CuMg9O10 (space group C2/m) / r2SCAN and HSE06 (remark: has imaginary modes) / electronic permittivity: 3.19 / refractive index: 1.78 / birefringence: 0.029 / reflectance below the gap: 0.079 / electronic polarisability: 18.7 Å³ per formula unit / highest polar longitudinal frequency: 724 cm-1
ZnO (space group R3m) / HSE06 / electronic permittivity: 3.76 / refractive index: 1.94 / birefringence: 0.008 / reflectance below the gap: 0.102 / electronic polarisability: 2.70 Å³ per formula unit [measured: ZnO (hexagonal, P63mc): size of the birefringence = 0.016 (at 589 nm); ZnO (wurtzite, P63mc): electronic permittivity = 3.75, refractive index = 2.008 (one of two listed values)]
YNaP2S6 (space group P-1, no. 2) / HSE06 / electronic permittivity: 4.70 / refractive index: 2.17 / birefringence: 0.192 / reflectance below the gap: 0.136 / electronic polarisability: 29.9 Å³ per formula unit
apatite-type V3Sr5O12Br / r²SCAN / electronic permittivity: 3.38 / ionic permittivity: 7.46 / refractive index: 1.84 / birefringence: 0.011 / reflectance below the gap: 0.087 / electronic polarisability: 35.6 Å³ per formula unit
Cu2Ba3Rb2Sb2S10 (space group C2/m, no. 12) / HSE06 / electronic permittivity: 5.25 / refractive index: 2.29 / birefringence: 0.281 / reflectance below the gap: 0.154 / electronic polarisability: 67.9 Å³ per formula unit
PdZnBi2O6 (space group R3, no. 146) / r²SCAN / electronic permittivity: 8.45 / ionic permittivity: 27.9 / refractive index: 2.91 / birefringence: 0.130 / reflectance below the gap: 0.238 / electronic polarisability: 21.5 Å³ per formula unit
GeAsP (space group P21) / HSE06 / electronic permittivity: 11.3 / refractive index: 3.37 / birefringence: 0.265 / reflectance below the gap: 0.294 / electronic polarisability: 12.5 Å³ per formula unit
chalcopyrite AlGaAs2 / HSEsol / electronic permittivity: 9.39 / lowest optical vibration at Γ: 89 cm⁻¹ / highest vibration at Γ, with the longitudinal shift: 386 cm⁻¹
BAsO3 (space group Pna21) / r²SCAN / electronic permittivity: 2.51 / lowest optical vibration at Γ: 46 cm⁻¹ / highest vibration at Γ, with the longitudinal shift: 1414 cm⁻¹
SrTiAs2O8 (space group C2/m, no. 12) / HSE06 / electronic permittivity: 3.33 / refractive index: 1.82 / birefringence: 0.068 / reflectance below the gap: 0.085 / electronic polarisability: 17.3 Å³ per formula unit
AlBiSr2Te5 (space group Cmc2_1, no. 36) / r2SCAN and r2SCAN+rVV10 / electronic permittivity: 9.23 / ionic permittivity: 14.8 / refractive index: 3.04 / birefringence: 0.239 / reflectance below the gap: 0.255 / electronic polarisability: 52.8 Å³ per formula unit
RhLaTeO6 (space group P-31c, no. 163) / r²SCAN / electronic permittivity: 4.62 / ionic permittivity: 9.11 / refractive index: 2.15 / birefringence: 0.255 / reflectance below the gap: 0.133 / electronic polarisability: 16.1 Å³ per formula unit